Simulation summary

[r2SCAN+U] Ni2Ge3O8 (space group Cmce): cell volume V = 537.7 Å³, number of formula units Z = 4
[PBEsol] LiInSn2O6 (space group Pmm2): cell volume V (10 atoms) = 137.8 Å³, volume per atom = 13.78 Å³
[r2SCAN] LaIr2Si2N (space group I4/mmm): cell volume V (12 atoms) = 192.0 Å³, volume per atom = 16.00 Å³
[r2SCAN+rVV10] Li2TcBr6 (space group C2/m): cell volume V = 449.1 Å³, number of atoms in the cell = 18
[r2SCAN] WZr4 (space group I4/m): cell volume V (10 atoms) = 216.3 Å³
[SevenNet-l3i5 (machine-learned potential)] Mn3Co4Ni (space group Amm2): cell volume V (16 atoms) = 168.7 Å³, volume per atom = 10.54 Å³
[HISS] MgScTiCSn (space group Pmmm): cell volume V = 82.77 Å³, number of atoms in the cell = 5
[RPBE] Si2N2O (space group Cmc21): cell volume V = 247.1 Å³, number of atoms in the cell = 20, volume per atom = 12.35 Å³
[r2SCAN] In2CuNaSe4 (space group Ama2): cell volume V (Z = 4) = 881.1 Å³
[r2SCAN+rVV10] Zr2AgSe4 (space group Fd-3m): cell volume V (56 atoms) = 1391 Å³
[r2SCAN] In2TlKCl4 (space group P2/m): cell volume V (8 atoms) = 259.4 Å³
[HSE06] ScYRb2S4 (space group P-3m1): cell volume V (8 atoms) = 206.4 Å³
[MACE-MPA-0 (machine-learned potential)] Co6RuPtC2 (space group P4/mmm): cell volume V = 105.7 Å³, number of formula units Z = 1
[r2SCAN+rVV10] KScP2S6 (space group Fdd2): cell volume V = 2183 Å³, number of formula units Z = 8
[Stillinger-Weber (force field)] Cd3S2Se (space group P3m1): cell volume V = 309.1 Å³, number of atoms in the cell = 12
[r2SCAN] In6PdSr (space group P4/mmm): cell volume V (8 atoms) = 207.7 Å³, volume per atom = 25.96 Å³
[PBEsol] Sn2Pu (space group P6/mmm): cell volume V (Z = 1) = 74.35 Å³, volume per atom = 24.78 Å³
[HSE06] SbSeO (space group I4/mmm): cell volume V = 228.4 Å³, number of formula units Z = 4
[SevenNet-0 (machine-learned potential)] PbAuO2 (space group P6_3/mmc): cell volume V = 152.1 Å³, number of atoms in the cell = 8, volume per atom = 19.01 Å³
[r2SCAN] Cd2Th3C (space group Cmmm): cell volume V (Z = 2) = 306.6 Å³, volume per atom = 25.55 Å³
[HSE06] Ga3Mg3N5 (space group P2_1/c): cell volume V = 519.6 Å³, number of atoms in the cell = 44
[AM05] Mg7BaO8 (space group P-6m2): cell volume V = 182.3 Å³, number of atoms in the cell = 16
[MACE-MPA-0+D3(BJ) (machine-learned potential)] ordered In0.6Ga0.4As (space group Cm): cell volume V = 527.0 Å³, number of atoms in the cell = 20
[PET-OMAD-S (machine-learned potential)] Nb2Hf (space group P-3m1): cell volume V = 112.0 Å³, number of atoms in the cell = 6